Computed values

| Crystal | Space group | Theory | Result |
|---|---|---|---|
| AlZr3C2 MAX phase | - | DFT-LDA | volume of the unit cell 184.7 Å³; number of formula units Z 2 |
| ZnAg2BaGe | Imm2 | HSE06 hybrid DFT | volume of the unit cell 237.3 Å³; number of formula units Z 2 |
| CuTa | P4/mmm | r2SCAN meta-GGA | volume of the unit cell 29.54 Å³; number of formula units Z 1 |
| Ba2YO3Cl | P4/nmm | r2SCAN meta-GGA | volume of the unit cell 287.1 Å³; number of atoms in the cell 14 |
| AlIr2Sc | Fm-3m | r2SCAN meta-GGA | volume of the unit cell (Z = 4) 238.4 Å³ |
| La2NiVO6 | R-3 | r²SCAN+U | volume of the unit cell (hexagonal axes) 356.1 Å³; number of atoms in the cell 30 |
| NiAs-type AlP | P63/mmc | r2SCAN meta-GGA | volume of the unit cell 63.94 Å³; number of formula units Z 2; volume per atom 15.99 Å³ |
| W5V3 | Im-3m | vdW-DF2 | volume of the unit cell 254.4 Å³; number of formula units Z 2 |
| CuAgGa | C2/m | r2SCAN meta-GGA | volume of the unit cell (12 atoms) 180.2 Å³; volume per atom 15.02 Å³ |
| InPd3 | Pm-3m | PET-OMAD-S (machine-learned potential) | volume of the unit cell (4 atoms) 62.55 Å³ |
| Ba4CaTl2Sb | I4/mcm | r²SCAN+rVV10 | volume of the unit cell (32 atoms) 1277 Å³; volume per atom 39.92 Å³ |
| Ta2Al2BeO9 | Cc | r2SCAN meta-GGA | volume of the unit cell 554.4 Å³; number of atoms in the cell 56 |
| Y2CTe | P63/mmc | HSE06 hybrid DFT | volume of the unit cell (8 atoms) 177.9 Å³ |
| CrCaO4 | I41/amd | SevenNet-0 (machine-learned potential) | volume of the unit cell 342.3 Å³; number of atoms in the cell 24; volume per atom 14.26 Å³ |
| GaInAs2 | P3m1 | DFT-LDA | volume of the unit cell 197.3 Å³; number of atoms in the cell 8 |
| Ba5Sb2OS | P4/mmm | AM05 | volume of the unit cell 323.6 Å³; number of atoms in the cell 9; volume per atom 35.96 Å³ |
| Ga5P3As2 | I-4m2 | MACE-MPA-0+D3(BJ) (machine-learned potential) | volume of the unit cell (20 atoms) 425.2 Å³ |
| Rh2CoBi | I4/mmm | r2SCAN meta-GGA | volume of the unit cell (8 atoms) 124.3 Å³ |
| C2H5KN3O3PS2 | P-1 | r²SCAN+rVV10 | volume of the unit cell (34 atoms) 438.3 Å³ |
| ZnHg2Se3 | Cm | PET-OMAD-S (machine-learned potential) | volume of the unit cell (Z = 2) 318.8 Å³ |
| KBa2AsO5 | Immm | SevenNet-l3i5 (machine-learned potential) | volume of the unit cell (Z = 2) 309.1 Å³ |
| Mo2NaO6 | Cmcm | r2SCAN meta-GGA | volume of the unit cell (Z = 4) 455.0 Å³ |
| Ni5CoZrSi6 | Cmm2 | DFT (PBEsol) | volume of the unit cell 311.4 Å³; number of formula units Z 2 |
| NbGaCu4O8 | I-4m2 | DFT (PBEsol) | volume of the unit cell 320.4 Å³; number of atoms in the cell 28; volume per atom 11.44 Å³ |